Computed values

tetragonal CuRh₂O₄ by r2SCAN → total moment μ_tot 1.00 μB per formula unit
BaGaSbO (space group Cmcm, #63) by r2SCAN → magnetic moment 0.00 μB/formula unit
ScCoSi (space group Pnma, #62) by r2SCAN+rVV10 → net moment 0.00 μB/formula unit
CrSeI (space group Pmmn, #59) by HLE17 → magnetic moment 3.00 μB per formula unit